Computed values

Q: What does r2SCAN+rVV10 give for PtS2 in P63mc?
A: The highest phonon frequency is 357 cm-1, the mean phonon frequency is 253 cm-1, the Debye temperature of the mean phonon frequency is 486 K, the widest phonon gap is 79 cm-1, the zero point energy is 47.1 meV/atom and the isochoric specific heat at 298 K is 0.252 J/(g K).

Task: estimate the r2SCAN+rVV10 result for CsSmSiS<sub>4</sub> in P2<sub>1</sub>2<sub>1</sub>2<sub>1</sub>.
Answer: highest phonon frequency 587 cm-1, highest longitudinal phonon frequency at gamma 587 cm-1, mean phonon frequency 219 cm-1, Debye temperature of the mean phonon frequency 420 K, widest phonon gap 95 cm-1 and zero point energy 40.7 meV/atom